{"compound": "LiCsS2", "space_group": "Imm2", "method": "SevenNet-0 (machine-learned potential)", "remark": "without LO-TO splitting", "maximum zone-center phonon frequency (no LO-TO splitting) [cm⁻¹]": 503}
{"compound": "IrO2", "space_group": "Pa-3", "method": "PET-OMAD-S (machine-learned potential)", "remark": "without LO-TO splitting", "maximum zone-center phonon frequency (no LO-TO splitting) [cm⁻¹]": 698, "experimental value": "IrO2 (rutile, P42/mnm): highest zone-centre phonon = 752 cm⁻¹ (A1g, highest of Raman-active modes only, Raman scattering)"}
{"compound": "RhScSe", "space_group": "F-43m", "method": "DFT (LDA)", "remark": "without LO-TO splitting", "maximum zone-center phonon frequency (no LO-TO splitting) [cm⁻¹]": 243}
{"compound": "Zn2MgSe2Te", "space_group": "Imm2", "method": "DFT-PBEsol", "remark": "without LO-TO splitting", "maximum zone-center phonon frequency (no LO-TO splitting) [cm⁻¹]": 279}
{"compound": "BiSbIn2O6", "space_group": "Pmn21", "system": "+2% uniaxial strain along [001], other dimensions held", "method": "DFT-r2SCAN", "remark": "without LO-TO splitting", "maximum zone-center phonon frequency (no LO-TO splitting) [cm⁻¹]": 563}
{"compound": "WMn2", "space_group": "Fd-3m", "method": "DFT-PBEsol", "remark": "without LO-TO splitting", "maximum zone-center phonon frequency (no LO-TO splitting) [cm⁻¹]": 330}
{"compound": "FeSbS", "space_group": "P21/c", "method": "DFT-r2SCAN", "remark": "without LO-TO splitting", "maximum zone-center phonon frequency (no LO-TO splitting) [cm⁻¹]": 413}
{"compound": "AuCuRb2Br6", "space_group": "I4/mmm", "method": "r2SCAN+rVV10", "remark": "without LO-TO splitting", "maximum zone-center phonon frequency (no LO-TO splitting) [cm⁻¹]": 284}